* MgZn4S3Te2 (space group Imm2), on the lattice of CdZn4S3Te2: PET-OMat-S+D3(BJ) (machine-learned potential) lowest optical phonon frequency at Γ (imaginary shown as negative) 36.96 cm^-1
* monoclinic NbTaCa$_{4}$N$_{6}$ (space group C2, No. 5): HISS lowest optical phonon frequency at Γ (imaginary shown as negative) 87.83 cm^-1